First-principles data

rhombohedral In2O3; a thermal average over PBEsol's bands (fitted to HSE06's); valence-band conductivity effective mass based on HSE06 bands 3.570 m_e
LaLiSTe [R-3m], +0.75% biaxial strain in the (10-10) plane; HSE06 hybrid DFT; calculated smallest valence-to-conduction band gap at the same k-point 3.293 eV; strain energy 0.648 meV per atom; average of the two in-plane principal stresses (tension taken as positive) 0.496 GPa
LiNbO3-type ZnGeO3 [R3c]; DFT (PBEsol); V/N 9.6 Å3/atom
RbSmSe2 [R-3m]; r2SCAN+rVV10; phonon cut-off frequency ν_max 200 1/cm; highest LO phonon frequency at Γ 200 1/cm; average phonon frequency 111 1/cm; Debye temperature from the mean lattice vibrational frequency 213 K; largest gap in the vibrational density of states (VDOS) 0 1/cm; vibrational energy at 0 K 20.7 meV per atom
CsCl-type OsTi; r2SCAN+rVV10; a 3.073 angstrom; vs experiment: a = 3.077 Å (B2)
orthorhombic In6AgY [Cmmm]; r2SCAN meta-GGA; electron occupation of the 5p subshell per indium atom 1.9; normalized first moment of the occupied In 5p projected density of states about EF -3.30 eV
rhombohedral BiLuPo3 [R3m], temperature: 300; r2SCAN+rVV10; phonon thermal conductivity along the c axis at 300 K from r2SCAN Boltzmann transport calculations 0.85 W/(m·K)
GaN, magnesium–calcium complex (MgGa–CaGa); r2SCAN meta-GGA (remark: the host may rearrange around Ca_Ga–Mg_Ga(+1)); (+/0) donor level above the valence band -0.77 eV
tetragonal La5Si3N [I4/mcm]; r2SCAN meta-GGA; net spin moment 0.19 Bohr magnetons per atom
monoclinic CeCaRb2S4 [P2/m]; r2SCAN+rVV10; nearest-neighbour bond length d(Ce–S) 2.70 angstrom; nearest-neighbour bond length d(Ca–S) 2.85 angstrom; nearest-neighbour bond length d(Rb–S) 3.26 angstrom
tetragonal Bi2GaIn(101) slab [I-42d]; r2SCAN+rVV10; γ_surf 0.54 J/m^2
monoclinic PtNiCo6 [C2/m]; r2SCAN meta-GGA; heat of formation -0.03 eV atom⁻¹
monoclinic V5S8 [C2/m]; r2SCAN meta-GGA; average Bader volume of V 9.3 Å³; average Bader volume of S 22.4 Å³
monoclinic IrNi5 [C2/m]; r2SCAN meta-GGA; local magnetic moment on Ir 0.83 μ_B
β-K2SO4(100) grown on cubic ZnSe(110); r2SCAN+rVV10; work of interfacial separation 0.352 J/m^2; shortest film–substrate distance 2.00 angstrom; interface dipole -1.70 eV
orthorhombic GaAg3 [Imm2]; r2SCAN meta-GGA; Ag-4d N(EF) per eV per Ag atom 0.048; Ga-4s N(EF) per eV per Ga atom 0.095; Ga-4p N(EF) per eV per Ga atom 0.45
2H-AuAlO2 [P63/mmc]; vdW-DF2; heat of formation -2.15 eV atom⁻¹
Sc2Te3 [R-3]; r2SCAN+rVV10 shifted to the HSE06 gap; calculated excess of the optical onset over the energy gap 0.22 eV; absorption threshold for vertical transitions at α = 10 μm⁻¹ 1.73 eV; α_direct at λ = 589 nm 25 per μm; limiting efficiency of a 0.5-micrometre-thick solar cell based on the direct absorption spectrum 24.3 %
Al4GaN5 [Immm], -2.4% biaxial strain in the (001) plane; r2SCAN+D4; strain energy 22.26 meV per atom; average of the two in-plane principal stresses (tension taken as positive) -18.42 GPa
tetragonal Ga2IrRuSr [I-4m2]; PBEsol+SOC; N(E) within ~0.2 eV of EF 0.742 states/eV per atom
Pt3TeS2Se3 [Cm], neutral S vacancy (site 2 of 2), 27-atom cell, from the pure elements; SevenNet-0 (machine-learned potential) (remark: doubtful: it includes the strain energy of another functional's geometry); energy of formation 0.20 eV
orthorhombic Ir3Y2Si5 [Ibam]; r2SCAN meta-GGA; resistivity × MFP, worst axis 36.2 ×10⁻¹⁶ Ω m²
β-GaCuO2, p-type conduction; r2SCAN with spin–orbit coupling (remark: The undoped crystal's own electrons and holes change the coefficient by 10 μV/K or more up to 10²⁰ per cm³ at 600 K and up to 10²¹ at 900 K, and the second set's often at heavier doping and lower temperature too. Those values, of which some even have their sign reversed, hang on the gap, and on giving electrons and holes the same relaxation time. r2SCAN usually makes a gap too narrow. HSE06 gives these bands a gap of 1.53 eV; The holes are so heavy that they may hop rather than move in bands, which the calculation assumes); thermoelectric power at 900 K and a carrier density of 1e+18 cm⁻³ -292 uV/K; thermoelectric power at 900 K and a carrier density of 1e+19 cm⁻³ -298 uV/K; thermoelectric power at 900 K and a carrier density of 1e+20 cm⁻³ -262 uV/K; thermoelectric power at 900 K and a carrier density of 1e+21 cm⁻³ 284 uV/K
C17H16O3 [P21]; r2SCAN meta-GGA; r2SCAN gap without SOC 2.37 eV
triclinic GaRbBr6 [P1]; r2SCAN meta-GGA; heat of formation -1.17 eV atom⁻¹
orthorhombic GaCdRb2Sb2 [Ibam]; r2SCAN+rVV10; 400–700 nm absorption cross section per volume of a sphere in water in the small-particle limit 13 μm²/μm³; 700–1350 nm absorption cross section per volume of a sphere in water in the small-particle limit 4.3 μm²/μm³
tetragonal Pt2BaAs [I-42d], -2% [110] uniaxial strain; r2SCAN+SOC; strain energy 1.243 meV per atom; uniaxial stress (tension positive) -0.730 GPa
orthorhombic Al3Cu2NiZr2Hf [Amm2]; r2SCAN meta-GGA; Im ε_inter at ħω = 3 eV 13; Im ε_inter at ħω = 5 eV 9.2
rhombohedral Ga2Pt4MgLa [R-3m]; r2SCAN meta-GGA; V/N 17.9 Å3/atom
La11Ni4Ge6 [C2/m]; r2SCAN meta-GGA; stiffness matrix element C46 1.7 GPa
trigonal Ga2In2P3As(11-20) slab [P3m1], 6.0 Å slab; HSE06 hybrid DFT; VBM depth below vacuum 5.84 eV
LaSeO [I4/mmm]; r2SCAN meta-GGA; hole effective mass mh* harmonically averaged over directions 0.668 m_e